At the r²SCAN+rVV10 shifted to the HSE06 gap level, C10H8Ag3ClN2O4S2 (space group C2/c) shows a direct absorption onset at α = 1 μm⁻¹ of 3.21 eV, a calculated absorption onset relative to the band gap of 0.09 eV, a direct absorption onset at α = 10 μm⁻¹ of 3.82 eV, an α_dir(589 nm) of 0.00 per μm and an ideal PCE at 0.5 μm absorber thickness (direct transitions only) of 2.7 %.
At the r²SCAN+rVV10 shifted to the HSE06 gap level, RbInAl2Br8 (space group R-3) shows a direct absorption onset at α = 1 μm⁻¹ of 4.51 eV, a calculated absorption onset relative to the band gap of 0.11 eV, a direct absorption onset at α = 10 μm⁻¹ of 4.85 eV, an α_dir(589 nm) of 0.00 per μm and an ideal PCE at 0.5 μm absorber thickness (direct transitions only) of 0.0 %.
At the r²SCAN shifted to the HSE06 gap level, KOH (space group P21/c) shows a direct absorption onset at α = 1 μm⁻¹ of 5.94 eV, a calculated absorption onset relative to the band gap of 0.34 eV, a direct absorption onset at α = 10 μm⁻¹ of 6.71 eV, an α_dir(589 nm) of 0.00 per μm and an ideal PCE at 0.5 μm absorber thickness (direct transitions only) of 0.0 %.
According to r²SCAN+rVV10 shifted to the HSE06 gap, C22H32CoN2O10 (space group P1) has a direct absorption onset at α = 1 μm⁻¹ of 5.69 eV, a calculated absorption onset relative to the band gap of 1.54 eV, a direct absorption onset at α = 10 μm⁻¹ of 6.10 eV, an α_dir(589 nm) of 0.00 per μm and an ideal PCE at 0.5 μm absorber thickness (direct transitions only) of 0.0 %.
At the r²SCAN+rVV10 shifted to the HSE06 gap level, Cs4Ge(P2S6)2 (space group C2/c) shows a direct absorption onset at α = 1 μm⁻¹ of 3.35 eV, a calculated absorption onset relative to the band gap of 0.16 eV, a direct absorption onset at α = 10 μm⁻¹ of 4.01 eV, an α_dir(589 nm) of 0.00 per μm and an ideal PCE at 0.5 μm absorber thickness (direct transitions only) of 1.9 %.
At the r²SCAN+rVV10 shifted to the HSE06 gap level, HoCl2F (space group Immm) (remark: 4f levels left out) shows a direct absorption onset at α = 1 μm⁻¹ of 6.17 eV, a calculated absorption onset relative to the band gap of 0.44 eV, a direct absorption onset at α = 10 μm⁻¹ of 6.59 eV, an α_dir(589 nm) of 0.00 per μm and an ideal PCE at 0.5 μm absorber thickness (direct transitions only) of 0.0 %.
At the r²SCAN+rVV10 shifted to the HSE06 gap level, NaPbScCl6 (space group P-31c) shows a direct absorption onset at α = 1 μm⁻¹ of 5.02 eV, a calculated absorption onset relative to the band gap of 0.04 eV, a direct absorption onset at α = 10 μm⁻¹ of 5.03 eV, an α_dir(589 nm) of 0.00 per μm and an ideal PCE at 0.5 μm absorber thickness (direct transitions only) of 0.0 %.
According to r²SCAN shifted to the HSE06 gap, MgAu2F12 (space group C2/c) has a direct absorption onset at α = 1 μm⁻¹ of 4.31 eV, a calculated absorption onset relative to the band gap of 0.19 eV, a direct absorption onset at α = 10 μm⁻¹ of 4.49 eV, an α_dir(589 nm) of 0.00 per μm and an ideal PCE at 0.5 μm absorber thickness (direct transitions only) of 0.0 %.
According to r²SCAN+rVV10 shifted to the HSE06 gap, K2NaPuBr6 (space group P21/c) has a direct absorption onset at α = 1 μm⁻¹ of 5.44 eV, a calculated absorption onset relative to the band gap of 1.94 eV, a direct absorption onset at α = 10 μm⁻¹ of 5.54 eV, an α_dir(589 nm) of 0.00 per μm and an ideal PCE at 0.5 μm absorber thickness (direct transitions only) of 0.1 %.
According to r²SCAN shifted to the HSE06 gap with spin–orbit coupling, K3H2At3 (space group P-1) has a direct absorption onset at α = 1 μm⁻¹ of 3.49 eV, a calculated absorption onset relative to the band gap of 0.02 eV, a direct absorption onset at α = 10 μm⁻¹ of 4.45 eV, an α_dir(589 nm) of 0.00 per μm and an ideal PCE at 0.5 μm absorber thickness (direct transitions only) of 1.3 %.
At the r²SCAN+rVV10 shifted to the HSE06 gap level, CsInGa2Cl8 (space group P-3) shows a direct absorption onset at α = 1 μm⁻¹ of 4.51 eV, a calculated absorption onset relative to the band gap of 0.03 eV, a direct absorption onset at α = 10 μm⁻¹ of 4.82 eV, an α_dir(589 nm) of 0.00 per μm and an ideal PCE at 0.5 μm absorber thickness (direct transitions only) of 0.0 %.
At the r²SCAN shifted to the HSE06 gap level, Li2PbTeO6 (space group Pnn2) shows a direct absorption onset at α = 1 μm⁻¹ of 3.62 eV, a calculated absorption onset relative to the band gap of 0.54 eV, a direct absorption onset at α = 10 μm⁻¹ of 4.23 eV, an α_dir(589 nm) of 0.00 per μm and an ideal PCE at 0.5 μm absorber thickness (direct transitions only) of 1.4 %.
At the r²SCAN+U shifted to the HSE06 gap level, ZnFeO(PO4) (space group Cc) shows a direct absorption onset at α = 1 μm⁻¹ of 3.79 eV, a calculated absorption onset relative to the band gap of 0.19 eV, a direct absorption onset at α = 10 μm⁻¹ of 3.91 eV, an α_dir(589 nm) of 0.00 per μm and an ideal PCE at 0.5 μm absorber thickness (direct transitions only) of 0.5 %.
At the r²SCAN+rVV10 shifted to the HSE06 gap level, SnP2O6 (space group P21/c) shows a direct absorption onset at α = 1 μm⁻¹ of 5.68 eV, a calculated absorption onset relative to the band gap of 0.14 eV, a direct absorption onset at α = 10 μm⁻¹ of 5.81 eV, an α_dir(589 nm) of 0.00 per μm and an ideal PCE at 0.5 μm absorber thickness (direct transitions only) of 0.0 %.
According to r²SCAN+rVV10 shifted to the HSE06 gap, ordered Rb0.5K0.25Na0.25Br (space group P2/m) has a direct absorption onset at α = 1 μm⁻¹ of 5.42 eV, a calculated absorption onset relative to the band gap of 0.02 eV, a direct absorption onset at α = 10 μm⁻¹ of 6.22 eV, an α_dir(589 nm) of 0.00 per μm and an ideal PCE at 0.5 μm absorber thickness (direct transitions only) of 0.0 %.
According to r²SCAN+U shifted to the HSE06 gap, MnSiF6 (space group P21/c) has a direct absorption onset at α = 1 μm⁻¹ of 7.39 eV, a calculated absorption onset relative to the band gap of 0.56 eV, a direct absorption onset at α = 10 μm⁻¹ of 9.79 eV, an α_dir(589 nm) of 0.00 per μm and an ideal PCE at 0.5 μm absorber thickness (direct transitions only) of 0.0 %.
At the r²SCAN shifted to the HSE06 gap level, RbCuCl2F (space group I4/mcm) shows a direct absorption onset at α = 1 μm⁻¹ of 3.62 eV, a calculated absorption onset relative to the band gap of 0.20 eV, a direct absorption onset at α = 10 μm⁻¹ of 3.75 eV, an α_dir(589 nm) of 0.00 per μm and an ideal PCE at 0.5 μm absorber thickness (direct transitions only) of 0.9 %.
According to r²SCAN shifted to the HSE06 gap, Zn2P2S7 (space group C2) has a direct absorption onset at α = 1 μm⁻¹ of 3.69 eV, a calculated absorption onset relative to the band gap of 0.28 eV, a direct absorption onset at α = 10 μm⁻¹ of 4.10 eV, an α_dir(589 nm) of 0.00 per μm and an ideal PCE at 0.5 μm absorber thickness (direct transitions only) of 0.6 %.
At the r²SCAN shifted to the HSE06 gap level, BaTh(PO4)2 (space group C2/c) shows a direct absorption onset at α = 1 μm⁻¹ of 7.57 eV, a calculated absorption onset relative to the band gap of 0.08 eV, a direct absorption onset at α = 10 μm⁻¹ of 7.72 eV, an α_dir(589 nm) of 0.00 per μm and an ideal PCE at 0.5 μm absorber thickness (direct transitions only) of 0.0 %.
According to r²SCAN+rVV10 shifted to the HSE06 gap, PtSO4 (space group Ibam) has a direct absorption onset at α = 1 μm⁻¹ of 3.86 eV, a calculated absorption onset relative to the band gap of 0.76 eV, a direct absorption onset at α = 10 μm⁻¹ of 6.06 eV, an α_dir(589 nm) of 0.00 per μm and an ideal PCE at 0.5 μm absorber thickness (direct transitions only) of 0.2 %.
At the r²SCAN+rVV10 shifted to the HSE06 gap level, K6HBr5 (space group C2/m) shows a direct absorption onset at α = 1 μm⁻¹ of 4.96 eV, a calculated absorption onset relative to the band gap of 0.16 eV, a direct absorption onset at α = 10 μm⁻¹ of 5.18 eV, an α_dir(589 nm) of 0.00 per μm and an ideal PCE at 0.5 μm absorber thickness (direct transitions only) of 0.0 %.
At the r²SCAN+U shifted to the HSE06 gap level, SrCo2V2O8 (space group I41cd) shows a direct absorption onset at α = 1 μm⁻¹ of 3.77 eV, a calculated absorption onset relative to the band gap of 0.04 eV, a direct absorption onset at α = 10 μm⁻¹ of 3.90 eV, an α_dir(589 nm) of 0.00 per μm and an ideal PCE at 0.5 μm absorber thickness (direct transitions only) of 0.4 %.
At the r²SCAN shifted to the HSE06 gap level, BaAl2(P2O7)2 (space group P-1) shows a direct absorption onset at α = 1 μm⁻¹ of 8.24 eV, a calculated absorption onset relative to the band gap of 0.76 eV, a direct absorption onset at α = 10 μm⁻¹ of 9.10 eV, an α_dir(589 nm) of 0.00 per μm and an ideal PCE at 0.5 μm absorber thickness (direct transitions only) of 0.0 %.
At the r²SCAN+rVV10 shifted to the HSE06 gap level, C14H14O4 (space group P-1) shows a direct absorption onset at α = 1 μm⁻¹ of 3.56 eV, a calculated absorption onset relative to the band gap of 0.08 eV, a direct absorption onset at α = 10 μm⁻¹ of 3.64 eV, an α_dir(589 nm) of 0.00 per μm and an ideal PCE at 0.5 μm absorber thickness (direct transitions only) of 1.0 %.